DFT results

Calculations on HgZnSe2 [P3m1, #156] with r2SCAN (remark: without LO-TO splitting) yield a top optical phonon of 223 cm⁻¹.
With PET-MAD-S 1.6 (machine-learned potential), we obtain for Ag3CuF8 [R-3m] (remark: without LO-TO splitting) a top optical phonon of 494 cm⁻¹.
Calculations on K2CdF6 [Fm-3m] with HSE06 (remark: without LO-TO splitting) yield a top optical phonon of 481 cm⁻¹.
With r2SCAN, we obtain for cubic perovskite SnSrO3 (remark: without LO-TO splitting) a top optical phonon of 703 cm⁻¹.
With r2SCAN, we obtain for weberite Cd2Sb2O7 (remark: without LO-TO splitting) a top optical phonon of 872 cm⁻¹.
Calculations on YTiRuAg [P4mm] with PET-MAD-S 1.6 (machine-learned potential) (remark: without LO-TO splitting) yield a top optical phonon of 256 cm⁻¹.
With HSE06, we obtain for LuNa3I6 [R3, #146] (remark: without LO-TO splitting) a top optical phonon of 146 cm⁻¹.
Calculations on LuHgPb [P63/mmc] with MACE-MPA-0 (machine-learned potential) (remark: without LO-TO splitting) yield a top optical phonon of 96 cm⁻¹.
Calculations on Zr4Se3S5 [Cm, #8] (with the lattice vectors of Nb4Se3S5) with rVV10 (remark: without LO-TO splitting) yield a top optical phonon of 351 cm⁻¹.
With r2SCAN, we obtain for CaYAgS3 [C2/m] (remark: without LO-TO splitting) a top optical phonon of 323 cm⁻¹.
Calculations on Al5P4As [I-4m2, #119] (uniaxial [100] strain of -1.2%) with PBEsol (remark: without LO-TO splitting) yield a top optical phonon of 471 cm⁻¹.
Calculations on Ti3ZrBa4O12 [I4mm, #107] with r2SCAN (remark: has imaginary modes; without LO-TO splitting) yield a top optical phonon of 775 cm⁻¹.